First-principles data

| Crystal | Space group | Functional | Remark | Result |
|---|---|---|---|---|
| YRh4Si2 | P42/mnm | r2SCAN+rVV10 | - | magnetic moment 0.00 μB per formula unit |
| ScZrNi6 | P-6m2 | r²SCAN | the magnetic order is undecided | magnetic moment 0.5 μB/formula unit |
| Ti2AlB6 | P6/mmm | r²SCAN | - | total magnetization per formula unit 0.00 μB |
| BaTa3Zn5 | Cmce | r²SCAN | - | net magnetic moment 0.00 μB per formula unit |